Simulation summary

Ta₂Nb₅ (I4/mmm) by r²SCAN -> average volume per atom 18.0 Å3/atom
Ga₃P₂Sb (I-4m2), at a pressure of 6 GPa by r²SCAN -> lowest optical-branch frequency at the BZ center (negative for an imaginary mode) 66.71 cm^-1, average κL at 300 K 28.86 W/(m·K), basal-plane (⊥ c) lattice thermal conductivity at T = 300 K 32.81 W/(m·K), average κL at 300 K (isotopically pure) 30.10 W/(m·K)
Ba₂Pd₃AuGe₄ (P-4m2) by r²SCAN -> CIE L* 81, CIELAB a* (+ red, − green) -4, color parameter b* 18, chroma in the CIE L*a*b* colour space 18
amorphous P0.8Al0.2O2.3 on GaN by dielectric-dependent PBE0 (remark: a learned potential made the glass) -> calculated dielectric film band gap (Eg) 9.46 eV
RbLi₂AsCl₆ (R-3) by MS-B86bl -> calculated E_gap 3.87 eV
Cd₅ZnS₃Te₃ (Cm) by mTASK -> electron band mass 0.18 m₀
Mg(0001) on La2SiO5(−101) (X1 oxyorthosilicate structure) by r2SCAN+rVV10 with HSE06 band edges -> barrier height ΦBn 1.65 eV
CsHIF (Cm) by r2SCAN+rVV10 -> EFG tensor eigenvalue Vzz for F 21.5 ×10²¹ V/m², asymmetry parameter of the electric field gradient at F 0.05